Task: estimate the r2SCAN+rVV10 result for amorphous Si48N47H5 at 2.860 g/cm³ (remark: a learned potential made the glass).
Answer: mean Born charge (H) -0.50 e, mean Born charge (N) -2.73 e and mean Born charge (Si) 2.72 e

Q: What does HSE06 hybrid DFT give for RuWO5 (C2/c) (remark: doubtful: it includes the strain energy of another functional's geometry)?
A: The formation energy is -1.3 eV/atom.

Task: estimate the r2SCAN meta-GGA result for Au1 Hf1 Pt2 (No. 123) (lattice fixed to that of HfPt2Ni) (remark: without LO-TO splitting).
Answer: highest zone-center phonon frequency 200 cm-1

Task: estimate the r2SCAN meta-GGA result for Ca1 Ge3 La1 (No. 63).
Answer: mean Bader basin volume (Ca) 14.8 Å³, mean Bader basin volume (La) 24.1 Å³ and mean Bader basin volume (Ge) 27.7 Å³

Task: estimate the r2SCAN meta-GGA result for Ag1 Al1 La1 (No. 12).
Answer: elastic constant (C11) 95.2 GPa, elastic constant (C12) 43.6 GPa, elastic constant (C13) 36.1 GPa, elastic constant (C22) 124 GPa, elastic constant (C23) 38.0 GPa and elastic constant (C33) 106 GPa

Task: estimate the r2SCAN meta-GGA result for the ScIn3/InGaP2(001) metal-semiconductor junction.
Answer: interface energy 0.03 J/m²

Q: What does r2SCAN meta-GGA give for Mg1 O6 Pt1 Sr2 (No. 148)?
A: The permittivity at 633 nm (ε1) is 1.1 and the permittivity at 633 nm (ε2) is 1.6.

Task: estimate the r2SCAN with HSE06 band edges result for Ca_i in B2 Ca3 N4 (No. 58) (at the allowed chemical potentials that minimize its formation energy) (remark: further charges may be stable).
Answer: formation energy with Fermi level at valence band top (charge +2) -6.19 eV, formation energy with Fermi level at valence band top (charge +1) -2.74 eV and formation energy with Fermi level at valence band top (charge 0) 0.80 eV

Q: What does r2SCAN+rVV10 with HSE06 band edges give for the TiN(100)/CaF2(110) contact, coincidence cell 2 (remark: this method failed a lab check: a barrier's change between two metals on one substrate)?
A: The electron barrier is 2.30 eV and the hole barrier is 7.19 eV.

Task: estimate the HSE06+D3 result for neodymium aluminate perovskite (No. 167).
Answer: formation energy -3.5 eV/atom
Experimentally, NdAlO3 (R-3c) has a formation enthalpy of -1794.1 kJ/mol (perovskite, 298 K).

Task: estimate the vdW-DF2 result for sphalerite-type copper(I) fluoride.
Answer: net magnetic moment 0.0 μB/atom

Q: What does r2SCAN meta-GGA give for Al3 Pd1 Sr1 (No. 63)?
A: The plasma frequency is 3.96 eV, the rms Fermi velocity is 6.64 ×10⁵ m/s, the resistivity times mean free path is 21.9 ×10⁻¹⁶ Ω m², the lowest plasma frequency is 3.70 eV, the highest plasma frequency is 4.14 eV and the resistivity times mean free path along best axis is 20.4 ×10⁻¹⁶ Ω m².